Calculated properties

4H-SrMnO$_{3}$ by SevenNet-l3i5 (machine-learned potential) (remark: not the ground state) → unit-cell volume (Z = 4) 245.6 Å³, volume per atom 12.28 Å³
AgV$_{3}$O$_{8}$ (silver vanadium oxide) [C2/m, No. 12] by r2SCAN+rVV10 → unit-cell volume (Z = 2) 322.8 Å³
Li-Cd-Sn compound LiCdSn [P6$_{3}$/mmc, No. 194] by MACE-MPA-0 (machine-learned potential) → unit-cell volume (Z = 2) 136.5 Å³
Zr$_{2}$TiO$_{6}$ (zirconium titanium oxide) [Immm, No. 71] by rigid-ion Morse (force field) → unit-cell volume (Z = 2) 192.6 Å³, volume per atom 10.70 Å³
Ti-Rh-Cu-Al compound Ti$_{3}$Rh$_{2}$Cu$_{2}$Al [Pmm2, No. 25] by PBEsol → unit-cell volume 113.7 Å³, number of atoms in the cell 8
TiSb$_{2}$ (titanium antimonide) [I4/mcm, No. 140] by r2SCAN → unit-cell volume (12 atoms) 260.2 Å³
Ti-Nb-Co-Al compound Ti$_{3}$NbCoAl$_{5}$ [P4mm, No. 99] by PET-OMAD-S (machine-learned potential) → unit-cell volume (Z = 1) 149.8 Å³, volume per atom 14.98 Å³
C$_{16}$H$_{4}$F$_{6}$P$_{2}$Te$_{2}$ [P$\bar{1}$, No. 2] by r2SCAN+D3(BJ) → unit-cell volume (Z = 1) 401.5 Å³
Pb$_{2}$ZrHfO$_{6}$ (lead zirconium hafnium oxide) [R3m, No. 160] by PET-OMAD-S (machine-learned potential) → unit-cell volume (hexagonal axes) 429.5 Å³, number of formula units Z 3
galena (PbS) [Fm$\bar{3}$m, No. 225] by PET-OMat-S (machine-learned potential) → unit-cell volume (Z = 4) 216.4 Å³
SnSe$_{2}$ (tin selenide) [Fdd2, No. 43] by PBEsol → unit-cell volume 2427 Å³, number of formula units Z 24
Ba$_{8}$Fe$_{8}$O$_{21}$ (barium iron oxide) [P1, No. 1] by r2SCAN+U → unit-cell volume (Z = 1) 532.1 Å³
BaMgAsCl [P4/nmm, No. 129] by HSE06 → unit-cell volume (8 atoms) 221.4 Å³
MgHgZn2Se4 [I-42m] by r2SCAN+rVV10 → unit-cell volume 397.0 Å³, number of formula units Z 2
CaWO4 [I41/a] by PBEsol → unit-cell volume (Z = 4) 307.0 Å³, volume per atom 12.79 Å³
CsKPuCl$_{6}$ (cesium potassium plutonium chloride) [P$\bar{3}$1c, No. 163] by r2SCAN+rVV10 → unit-cell volume (Z = 2) 668.3 Å³, volume per atom 37.13 Å³
BaGa$_{2}$GeTe$_{5}$ [Pm, No. 6] by r2SCAN → unit-cell volume 337.5 Å³, number of atoms in the cell 9
Pd-Fe-Co compound PdFe$_{2}$Co [P3m1, No. 156] by r2SCAN+rVV10 → unit-cell volume 50.53 Å³, number of formula units Z 1
Sr2Cu2In [Immm] by PBEsol → unit-cell volume (Z = 2) 245.7 Å³
Cd$_{2}$ZnTe$_{3}$ (cadmium zinc telluride) [I$\bar{4}$m2, No. 119] by SevenNet-l3i5 (machine-learned potential) → unit-cell volume 408.3 Å³, number of formula units Z 2
Ga3AlSe3S [P3m1] by HSE06+D3 → unit-cell volume 388.3 Å³, number of formula units Z 2
Rb2ReCl6 [Fm-3m] by r2SCAN (remark: not the ground state) → unit-cell volume 1013 Å³, number of atoms in the cell 36
Ti$_{2}$SeS [Imma, No. 74] by PET-OMat-S (machine-learned potential) → unit-cell volume 290.8 Å³, number of atoms in the cell 16
rock-salt AgBr [Fm-3m] by PBEsol → unit-cell volume (Z = 4) 182.9 Å³